Nd5As2O10Cl (space group C2/m) | r2SCAN meta-GGA | energy separation ΔE to the next valence band 0.19 eV
Ag3CuS2 (space group P1) | r2SCAN meta-GGA | energy separation ΔE to the next valence band 0.38 eV
SiS₂ (silicon(IV) sulfide) (space group Pna2₁) | r2SCAN meta-GGA | energy separation ΔE to the next valence band 0.00 eV
CdHfO₃ (cadmium hafnate) (space group Pnma) | r2SCAN meta-GGA | energy separation ΔE to the next valence band 0.00 eV
SnGe₂Se₂S (space group Cmc2₁) | r2SCAN+rVV10 | energy separation ΔE to the next valence band 0.32 eV
GaCoMgO₄ (space group P4₁22) | r2SCAN+U | energy separation ΔE to the next valence band 0.00 eV
C₅H₁₀N₂O₆ (space group P2₁) | r2SCAN+rVV10 | energy separation ΔE to the next valence band 0.00 eV
CdCePN (space group R3̄m) | r2SCAN meta-GGA | energy separation ΔE to the next valence band 0.00 eV
ZnCa₂AsN (space group P2₁/m) | r2SCAN meta-GGA | energy separation ΔE to the next valence band 0.58 eV
Re₂LiCsO₈ (space group P3̄m1) | r2SCAN meta-GGA | energy separation ΔE to the next valence band 0.09 eV
C₃H₃F₃N₄ (space group P2₁/c) | r2SCAN+rVV10 | energy separation ΔE to the next valence band 0.00 eV
CsKLi2Te2 (space group P4mm) | r2SCAN+rVV10 | energy separation ΔE to the next valence band 0.00 eV